Computed values

Br7RuTl3 in P1, triclinic; r²SCAN+rVV10; convex hull distance ΔE_hull 48 meV atom⁻¹; crystal binding energy relative to isolated atoms 2.87 eV/atom; crystal density 6.42 g/cm^3; formation enthalpy with spin-orbit coupling -0.632 eV/atom
CdMgSe2 in P-4m2, tetragonal; r²SCAN+rVV10 (remark: no self-trapped carrier was found); self-trapping energy E_ST of a hole 0.00 eV
Mn2NiRhN in P4/mmm; r²SCAN; avg. Im ε_inter for λ from 800 to 2500 nm 39
(10-10)-oriented Bi2La6Zn surface in P-62m, hexagonal, 7.5 Å thin film; r²SCAN; work function 2.58 eV
AlMnNi2 in I4/mmm, tetragonal; r²SCAN; 3d-projected local density of states at the Fermi level per eV per nickel atom 0.44; 3d-projected local density of states at the Fermi level per eV per manganese atom 0.25; 3p-projected local density of states at the Fermi level per eV per aluminum atom 0.31
Ba2SSi in Cmcm, orthorhombic; r²SCAN+rVV10; unscreened Drude ħω_p 1.61 eV; minimum principal-axis bare plasma energy ħω_p,min 0.57 eV; lowest plasmon frequency 10.87 eV; solar absorptance α_s (opaque) 71 %; visible transmittance T_vis at a film thickness of 10 nm 56 %; width of the energy range where the principal components of Re ε differ in sign 0.20 eV
CaIr5P2 in Immm, orthorhombic; r²SCAN; Ir 5d PDOS per atom integrated over occupied states 8.0; occupied Ir 5d band centre relative to E_F -3.16 eV; P 3p PDOS per atom integrated over occupied states 3.4; occupied P 3p band centre relative to E_F -6.04 eV
Ag4Zn8Ge in Pmm2; r²SCAN; ρλ product along the least favorable axis 16.6 ×10⁻¹⁶ Ω m²
Tl in P63/mmc; r²SCAN; unscreened Drude ħω_p 7.53 eV; minimum principal-axis bare plasma energy ħω_p,min 7.00 eV; lowest plasmon frequency 9.81 eV; plasmonic figure of merit −ε′/ε″ at 633 nm 1.1; solar absorptance α_s (opaque) 21 %; visible transmittance T_vis at a film thickness of 10 nm 17 %
O8TiW2 in P-3m1, trigonal; optB86b-vdW; E_exfol 36.0 meV/Å^2
FeNiPt in Imm2; r²SCAN; volume 12.8 Å^3/atom
CaTcO3 in Pnma; r²SCAN; total magnetic moment per atom 0.00 μ_B/atom
P63/mmc Ru(0001) on Fddd TiSi2(111); r²SCAN+rVV10; work of separation 4.23 J/m2; minimum atom–atom distance between film and substrate 2.24 angstrom; contact potential 0.53 eV
rhombohedral F3Fe in R-3c, rhombohedral, wavelength: 193; HSE06 with independent particles; electronic dielectric constant ε_∞ (HSE06, IPA) 2.40; Abbe number ν_d calculated with HSE06 bands 35.2
MnO5V2 in Cmcm, orthorhombic, start: r²SCAN; spin-polarised G0W0@r²SCAN; lowest empty d level relative to the conduction band minimum (G0W0 on top of r²SCAN) 0.00 eV
Gd2Mo0.5Ti1.5O7 in I41/a, tetragonal, randomly mixed alloy; r²SCAN+U; formation energy -3.44 eV/atom
Sc4SiSb in P21/m; r²SCAN; average net Bader charge per Sc atom 1.19 e; average net Bader charge per Si atom -2.40 e; average net Bader charge per Sb atom -2.08 e
AlCo6Fe5 in Immm, orthorhombic; r²SCAN; logarithmic derivative of the magnetic moment with respect to volume 0.32; bulk modulus under hydrostatic loading 202 GPa
FePt3Sb8 in P2/m, monoclinic; r²SCAN; elastic tensor component C46 -3.7 GPa
C6H14S5 in C2, at 3 GPa; HLE16; conduction-band effective mass 1.50 m_0
Ca2Ga3 in Immm; r²SCAN; compression modulus 48 GPa
AlTe in Fmm2; r²SCAN+rVV10; hole effective mass along b 0.18 m_0; hole mass along the a-axis 1.3 m_0; hole effective mass along c 2.7 m_0
B2H13MgN3 in P21/c, monoclinic; r²SCAN+rVV10; average net Bader charge per N atom -1.45 e; average net Bader charge per H atom -0.10 e; average net Bader charge per Mg atom 1.72 e; average net Bader charge per B atom 1.94 e
BeCdTe2 in Pmn21, orthorhombic; r²SCAN+rVV10 and r²SCAN; elastic tensor component C11 78.3 GPa; elastic tensor component C12 22.7 GPa; elastic tensor component C13 35.4 GPa; elastic tensor component C22 95.4 GPa; elastic tensor component C23 42.5 GPa; elastic tensor component C33 72.0 GPa